DFT results

Compound & Space group & Theory & Remark & Result \\
\hline
Ag(C₄H₄N₂)(NO₂) & C2/c, monoclinic & HSE06 & - & calculated minimum direct band gap 2.89 eV; calculated E_g^SOC 2.88 eV \\
RbErBeF₆ & P2₁/m, monoclinic & HSE06 & 4f levels left out & calculated minimum direct band gap 9.98 eV \\
K₄EuGe₂Se₆ & C2, monoclinic & HSE06 & - & calculated minimum direct band gap 2.09 eV \\
KBaGdWO₆ & F4̄3m, cubic & HSE06 & - & calculated minimum direct band gap 3.91 eV; calculated E_g^SOC 3.85 eV \\